DFT results

crystal & space group & method & remark & total magnetic moment per formula unit [μB] \\
\hline
Hf3InGaN2 & P2/m & DFT (r2SCAN) & - & 0.00 \\
CuV5O12 & C2/m & r2SCAN+U & - & 4.00 \\
full-Heusler FeNi2Si & - & DFT (PBEsol) & other calculations of this phase find no net moment & 3.09 \\
Cr3O8 & P2_1/c & r2SCAN+U & - & 0.00 \\
barium manganite (BaMnO3) & P6_3mc & WC & other calculations of this phase find no net moment & 3.00 \\
WCo2 & P-3m1 & MS2 & another spin order may be lower & 3.04 \\
Li2CuO2 & C2/c & DFT (LDA) & doubtful & 0.37 \\
BaIn3Ge & I4mm & DFT (r2SCAN) & - & 0.00 \\